We ran HSE06 hybrid DFT on tetragonal Nb$_3$Zn$_2$ (space group #139) and found that its unit cell volume is 169.5 Å³ and its number of formula units Z is 2.
We ran PET-OMat-S (machine-learned potential) on orthorhombic ordered Ta$_{0.5}$Nb$_{0.5}$C (space group #51) and found that its unit cell volume is 106.5 Å³ and its number of atoms in the cell is 8.
We ran r2SCAN+U on triclinic C$_2$CuMnO$_6$ (space group #2) and found that its cell volume V (Z = 1) is 98.40 Å³ and its volume per atom is 9.840 Å³.
We ran r2SCAN meta-GGA on Nb2CN (space group R-3m) and found that its cell volume (hexagonal axes, Z = 6) is 263.3 Å³.
When cubic Co$_2$MgSi (space group #225) is calculated with DFT (PBEsol), the cell volume (16 atoms) is 179.4 Å³.
We ran HSE06 hybrid DFT on trigonal CdO$_6$SeTi (space group #149) and found that its conventional cell volume is 103.8 Å³ and its number of atoms in the cell is 9.
When tetragonal IrNb$_3$Ni$_2$ (space group #123) is calculated with HSE06 hybrid DFT, the unit cell volume (6 atoms) is 87.50 Å³ and the volume per atom is 14.58 Å³.
When triclinic In$_4$S$_2$SeTe$_3$ (space group #1) is calculated with SevenNet-0 (machine-learned potential), the cell volume V is 339.4 Å³ and the number of formula units Z is 1.
We ran MACE-MPA-0+D3(BJ) (machine-learned potential) on trigonal InN$_3$ScY (space group #164) and found that its volume of the unit cell (12 atoms) is 154.0 Å³.
When BaMn2O8 (space group P-3m1) is calculated with rVV10, the conventional cell volume is 181.2 Å³ and the number of atoms in the cell is 11.
We ran DFT (PBEsol) on zinc blende cadmium selenide and found that its unit cell volume (Z = 4) is 225.9 Å³ and its volume per atom is 28.24 Å³.
We ran HSE06 hybrid DFT on orthorhombic PtRu$_2$W (space group #63) and found that its unit cell volume is 226.2 Å³, its number of atoms in the cell is 16 and its volume per atom is 14.14 Å³.